formula  symmetry  system  method  result
Pt3CrO8  P63mc  at 300 K  r²SCAN  cubic force at classical thermal amplitudes (% of harmonic) 12; 4ph percentage of the scattering rate of heat-carrying modes 2; percentage of lattice thermal conductivity from wave-like tunnelling 1
MnSc<sub>2</sub>O<sub>4</sub>  Fd-3m  at 600 K  r²SCAN+U  cubic force at classical thermal amplitudes (% of harmonic) 22; 4ph percentage of the scattering rate of heat-carrying modes 8; percentage of lattice thermal conductivity from wave-like tunnelling 8
Sr<sub>3</sub>Mg<sub>2</sub>Cu<sub>2</sub>As<sub>4</sub>  P-3m1  at 600 K  r²SCAN  cubic force at classical thermal amplitudes (% of harmonic) 28; 4ph percentage of the scattering rate of heat-carrying modes 12; percentage of lattice thermal conductivity from wave-like tunnelling 10
FeSeS  P21/c  at 600 K  r²SCAN  cubic force at classical thermal amplitudes (% of harmonic) 15; 4ph percentage of the scattering rate of heat-carrying modes 6; percentage of lattice thermal conductivity from wave-like tunnelling 2
UBa2K3S6  C2/m, monoclinic  T = 300 K  r²SCAN+rVV10  cubic force at classical thermal amplitudes (% of harmonic) 20; 4ph percentage of the scattering rate of heat-carrying modes 19; percentage of lattice thermal conductivity from wave-like tunnelling 8
spinel mercury chromium sulfide  -  at 300 K  r²SCAN  cubic force at classical thermal amplitudes (% of harmonic) 17; 4ph percentage of the scattering rate of heat-carrying modes 8; percentage of lattice thermal conductivity from wave-like tunnelling 6
BaGa2Te4  P4/nbm  at 600 K  r²SCAN+rVV10  cubic force at classical thermal amplitudes (% of harmonic) 29; 4ph percentage of the scattering rate of heat-carrying modes 14; percentage of lattice thermal conductivity from wave-like tunnelling 11
zinc hexafluoroarsenate (Zn(AsF<sub>6</sub>)<sub>2</sub>)  P-1  at 300 K  r²SCAN+rVV10  cubic force at classical thermal amplitudes (% of harmonic) 15; 4ph percentage of the scattering rate of heat-carrying modes 19; percentage of lattice thermal conductivity from wave-like tunnelling 17
ZrTeSeS  P21/m  at 300 K  r²SCAN+rVV10  cubic force at classical thermal amplitudes (% of harmonic) 18; 4ph percentage of the scattering rate of heat-carrying modes 4; percentage of lattice thermal conductivity from wave-like tunnelling 3
BaB2S3O13  Pnma  at 300 K  r²SCAN  cubic force at classical thermal amplitudes (% of harmonic) 13
terbium metaborate (TbB<sub>3</sub>O<sub>6</sub>)  Pbcn  at 300 K  r²SCAN  cubic force at classical thermal amplitudes (% of harmonic) 12; 4ph percentage of the scattering rate of heat-carrying modes 7; percentage of lattice thermal conductivity from wave-like tunnelling 9
Ba<sub>7</sub>Nb(BO<sub>3</sub>)<sub>6</sub>  R-3  at 300 K  r²SCAN  cubic force at classical thermal amplitudes (% of harmonic) 15; 4ph percentage of the scattering rate of heat-carrying modes 13; percentage of lattice thermal conductivity from wave-like tunnelling 35
SrCd2P2  P-3m1  at 300 K  r²SCAN  cubic force at classical thermal amplitudes (% of harmonic) 22; 4ph percentage of the scattering rate of heat-carrying modes 13; percentage of lattice thermal conductivity from wave-like tunnelling 2
Cu<sub>3</sub>GeO<sub>2</sub>(PO<sub>4</sub>)<sub>2</sub>  P2<sub>1</sub>/m  at 300 K  r²SCAN  cubic force at classical thermal amplitudes (% of harmonic) 15
InAlO<sub>3</sub>  Pnma  at 600 K  r²SCAN  cubic force at classical thermal amplitudes (% of harmonic) 17; 4ph percentage of the scattering rate of heat-carrying modes 13; percentage of lattice thermal conductivity from wave-like tunnelling 23
MnHfO3  R-3  at 300 K  r²SCAN+U  cubic force at classical thermal amplitudes (% of harmonic) 15; 4ph percentage of the scattering rate of heat-carrying modes 8; percentage of lattice thermal conductivity from wave-like tunnelling 5
Al3CrO6  Pc  at 600 K  r²SCAN+U  cubic force at classical thermal amplitudes (% of harmonic) 15; 4ph percentage of the scattering rate of heat-carrying modes 5; percentage of lattice thermal conductivity from wave-like tunnelling 10
perovskite BaZrS3  Pnma  at 300 K  r²SCAN+rVV10  cubic force at classical thermal amplitudes (% of harmonic) 18; 4ph percentage of the scattering rate of heat-carrying modes 9; percentage of lattice thermal conductivity from wave-like tunnelling 22
Ba2ZnS3  Pnma  at 600 K  r²SCAN+rVV10  cubic force at classical thermal amplitudes (% of harmonic) 28; 4ph percentage of the scattering rate of heat-carrying modes 9; percentage of lattice thermal conductivity from wave-like tunnelling 19
KCu<sub>2</sub>VS<sub>4</sub>  Ama2  at 300 K  r²SCAN  cubic force at classical thermal amplitudes (% of harmonic) 19; 4ph percentage of the scattering rate of heat-carrying modes 33; percentage of lattice thermal conductivity from wave-like tunnelling 31
Ba<sub>2</sub>Cd<sub>2</sub>O<sub>2</sub>TeSe  P3m1  at 300 K  r²SCAN+rVV10  cubic force at classical thermal amplitudes (% of harmonic) 24; 4ph percentage of the scattering rate of heat-carrying modes 11; percentage of lattice thermal conductivity from wave-like tunnelling 2
SrMnIrO<sub>6</sub>  P312  at 600 K  r²SCAN+U  cubic force at classical thermal amplitudes (% of harmonic) 21; 4ph percentage of the scattering rate of heat-carrying modes 10; percentage of lattice thermal conductivity from wave-like tunnelling 7
In2Se3  I41md  at 300 K  r²SCAN+rVV10  cubic force at classical thermal amplitudes (% of harmonic) 21; 4ph percentage of the scattering rate of heat-carrying modes 36; percentage of lattice thermal conductivity from wave-like tunnelling 9
AgCuF<sub>6</sub>  P312  at 600 K  r²SCAN  cubic force at classical thermal amplitudes (% of harmonic) 29; 4ph percentage of the scattering rate of heat-carrying modes 15; percentage of lattice thermal conductivity from wave-like tunnelling 9